Calculated properties

At the rev-vdW-DF2 level, trigonal titanous chloride (TiCl3) [P-31m, No. 162] shows a unit cell volume of 178.6 Å³ and a number of formula units Z of 2.
According to PET-OMat-S (machine-learned potential), monoclinic Cd2Hg2SeSTe2 [Pm, No. 6] has a conventional cell volume of 259.4 Å³ and a number of atoms in the cell of 8.
According to r2SCAN meta-GGA, Cu2Te2Se [P-1] has a cell volume V of 243.8 Å³ and a number of atoms in the cell of 10.
At the GGA-PBE level, tetragonal LaC2 [I4/mmm] shows a conventional cell volume (6 atoms) of 102.6 Å³.
At the HSE06 hybrid DFT level, tetragonal V4C [I41/amd, No. 141] shows a unit cell volume (Z = 4) of 231.9 Å³.
At the GGA-PBE level, cubic RePtNiGa [F-43m, No. 216] (remark: not the ground state) shows a unit cell volume of 229.3 Å³ and a number of atoms in the cell of 16.
According to DFT-LDA, W3Mn [R-3m] has a cell volume (hexagonal axes) of 171.3 Å³ and a number of atoms in the cell of 12.
According to PET-OMat-S (machine-learned potential), cubic LiHfRhPb [F-43m, No. 216] has a unit cell volume (Z = 4) of 279.1 Å³.
At the r²SCAN+rVV10 level, monoclinic Hg2IBr3 [P21, No. 4] shows a volume of the conventional unit cell of 401.8 Å³ and a number of formula units Z of 2.
At the rev-vdW-DF2 level, perovskite potassium trifluorocobaltate(II) shows a unit-cell volume of 67.25 Å³ and a number of formula units Z of 1.
At the r2SCAN meta-GGA level, cubic EuMg2La [Fm-3m, No. 225] shows a unit cell volume of 508.5 Å³ and a number of formula units Z of 4.
According to r2SCAN meta-GGA, rhombohedral BaZn2Ga [R-3m, No. 166] has a cell volume (hexagonal axes, Z = 3) of 295.1 Å³.